CdSb$_{4}$Te$_{7}$ (space group #164) was studied in an independent-particle absorption spectrum (r2SCAN+D4, shifted to HSE06's gap), where its theoretical absorption onset relative to the band gap equals 0.21 eV, its birefringence at 589 nm equals 0.881 and its index of refraction n for 589 nm light equals 5.50. When CaTiO3 (Pnma) is measured, the size of the birefringence is 0.017 (perovskite, at 589 nm) and the refractive index is 2.34 (perovskite, mean index). Within an independent-particle absorption spectrum (r2SCAN, shifted to HSE06's gap), orthorhombic CaTiO$_{3}$ (space group #62) is found to have a theoretical absorption onset relative to the band gap of 0.04 eV, a birefringence at 589 nm of 0.005 and an index of refraction n for 589 nm light of 2.31.